DFT results

BaPtV2O8 (space group C2/m) by r²SCAN shifted to the HSE06 gap -> refractive index at 589 nm (at 40° from c) 2.17, refractive index at 589 nm (along b) 2.20, refractive index at 589 nm (at 44° from a) 2.23
CsLaSSe (space group #160) by r²SCAN+rVV10 shifted to the HSE06 gap -> refractive index at 589 nm (across c) 2.34, refractive index at 589 nm (along c) 2.23
C₁₀H₁₀ClNO₄ (space group #11) by r²SCAN+rVV10 shifted to the HSE06 gap -> refractive index at 589 nm (at 26° from a) 1.51, refractive index at 589 nm (at 27° from c) 1.88, refractive index at 589 nm (along b) 1.96
C₁₃H₉N₅O₂ (space group #2) by r²SCAN+rVV10 shifted to the HSE06 gap -> refractive index at 589 nm (perpendicular to the ac plane) 1.54, refractive index at 589 nm (at 26° from a) 2.05, refractive index at 589 nm (at 25° from c) 2.39